DFT results

- Ir5P2Sc2 (P4/mmm, tetragonal): r2SCAN meta-GGA stiffness coefficient c11 399 GPa, stiffness coefficient c12 149 GPa, stiffness coefficient c13 155 GPa, stiffness coefficient c33 392 GPa, stiffness coefficient c44 119 GPa, stiffness coefficient c66 152 GPa
- Cu2Se (C2/m): r²SCAN+rVV10 ρλ product along the least favorable axis 104 ×10⁻¹⁶ Ω m²
- C3Si2Zr (Imm2, orthorhombic), -3.6% equibiaxial strain in (100), other strain components zero: PET-MAD-S 1.6 (machine-learned potential) strain-induced change in total energy 48.25 meV per atom, average in-plane stress (tensile positive) -19.29 GPa
- Ni4Rh3Zn (I4/mmm): r2SCAN meta-GGA Bader partial charge averaged over Ni sites 0.11 e, Bader partial charge averaged over Rh sites -0.27 e, Bader partial charge averaged over Zn sites 0.38 e
- HgMg5Se4Te2 (P3m1, trigonal): r2SCAN meta-GGA lowest ω_opt(Γ) (< 0 if imaginary) 19.54 1/cm
- AgF6Ra2 (Cmce, orthorhombic): r²SCAN shifted to the HSE06 gap direct absorption onset at α = 1 μm⁻¹ 2.91 eV, calculated absorption edge offset above Eg 0.19 eV, direct absorption onset at α = 10 μm⁻¹ 2.91 eV, optical absorption coefficient for vertical transitions at a wavelength of 589 nm 0.00 per μm, ideal PCE at 0.5 μm absorber thickness (direct transitions only) 5.1 %
- CsAgHgS2 (Cmme): r²SCAN+rVV10 electric field gradient Vzz at Cs -1.59 ×10²¹ V/m², Cs-site field-gradient asymmetry parameter 0.42, magnitude of CQ(Cs) 0.132 MHz, maximum cesium nuclear quadrupole resonance (NQR) frequency 0.028 MHz, electric field gradient Vzz at Ag -25.2 ×10²¹ V/m², Ag-site field-gradient asymmetry parameter 0.25
- MnNbO6V (Pca21, orthorhombic): r²SCAN+U formation enthalpy -2.59 eV/atom